Calculated properties

compound, symmetry, method, result
IrO₇Sm₃, "Pm, no. 6", r²SCAN, highest spin magnetic moment μ_spin in any atom-centred sphere with 4f moments left out 0.80 μ_B; mean spin-splitting energy over the uppermost 1 eV of the occupied bands 0.013 eV; average spin splitting in the lowest 1 eV of unoccupied states 0.007 eV; total energy of the lowest non-AM ordering minus that of the lowest AM ordering -2.2 meV per magnetic atom
Tb3MnB7, Cmcm, r²SCAN, highest spin magnetic moment μ_spin in any atom-centred sphere with 4f moments left out 1.73 μ_B
FeNaNdO₆W, "P2₁, no. 4", r2SCAN+U, highest spin magnetic moment μ_spin in any atom-centred sphere with 4f moments left out 3.42 μ_B; total energy of the lowest non-AM ordering minus that of the lowest AM ordering -2.2 meV per magnetic atom
ErFeO₃ orthoferrite, -, r2SCAN+U, highest spin magnetic moment μ_spin in any atom-centred sphere with 4f moments left out 3.93 μ_B; mean spin-splitting energy over the uppermost 1 eV of the occupied bands 0.021 eV; average spin splitting in the lowest 1 eV of unoccupied states 0.006 eV; total energy of the lowest non-AM ordering minus that of the lowest AM ordering 27 meV per magnetic atom